crystal  space group  case  theory  remark  result
In4Au2Eu  Pnma  -  r²SCAN  -  shear modulus μ 27 GPa; elastic modulus (E) 73 GPa
ZnRhNi2N  P4/mmm  -  r²SCAN  -  hyperbolic window width 0.00 eV; absorptive part ε_2 of the interband dielectric function averaged from 800 to 2500 nm 26
orthorhombic CsPbBr3  Pnma  -  r2SCAN shifted to the HSE06 gap+SOC  -  n_∞ 2.12; high-frequency dielectric constant 4.50; optical constant n at 589 nm 2.35; long-wavelength birefringence 0.061; refractive-index anisotropy at 589 nm 0.176; direct absorption edge (α = 1 μm⁻¹) 1.68 eV
K2Be(SO4)2·2H2O  P2_1/c  -  r²SCAN  -  m_e* (25° from c*) 0.55 m_e; electron effective mass perpendicular to that direction 0.58 m_e
Sn3AuSr  I4mm  -  r²SCAN  -  elastic constant C11 65.1 GPa; elastic constant C12 58.1 GPa; elastic constant C13 47.3 GPa; elastic constant C33 81.4 GPa; elastic constant C44 14.5 GPa; elastic constant C66 13.0 GPa
IrHf2Ge(001) surface  P2_1/m  -  r²SCAN  -  work function Φ 2.93 eV
AgAuICl  Cm  -  PBEsol  -  electron band mass 0.40 m_e
NiCa4O6  R-3c  substitutional Y on the Ca site, at (0.37, 0, 0.25) on a 18e lattice site  r2SCAN with HSE06 band edges  further charges may be stable  E_ZPL (hole capture, initial charge 0) 2.12 eV; E_rel (h⁺ capture at q = 0) 0.72 eV; avg. phonon energy (h⁺ capture at q = 0) 55 meV; lower bound on the electron–phonon coupling strength (Huang–Rhys S) for hole capture at defect charge 0 13.2; crossing-point barrier for nonradiative multiphonon hole capture by the center in charge state 0 0.68 eV; emission peak energy for radiative hole capture in charge state 0 1.40 eV